C2Ge7Sn (space group I-4m2) by DFT (r2SCAN) → unit cell volume 383.1 Å³, number of atoms in the cell 20
AlAs3In2 (space group P6322) by HISS → unit cell volume (Z = 2) 254.8 Å³, volume per atom 21.24 Å³
rocksalt aluminium nitride by AM05 → unit cell volume 66.37 Å³, number of formula units Z 4
MgTe (magnesium telluride) (space group Pmmn) by DFT-LDA → unit cell volume 413.7 Å³, number of formula units Z 6
HfMg2O4 (space group C2/m) by DFT (PBEsol) → unit cell volume (Z = 2) 177.2 Å³
YPd15Bi4 (space group P4/mmm) by DFT (r2SCAN) → unit cell volume 344.4 Å³, number of formula units Z 1
Ca2MnO6Ti (space group P4/mmm) by MACE-MPA-0 (machine-learned potential) (remark: not the ground state) → unit cell volume 113.9 Å³, number of atoms in the cell 10
LuNbS4 (space group I41/a) by DFT (r2SCAN) → unit cell volume (Z = 4) 530.8 Å³, volume per atom 22.11 Å³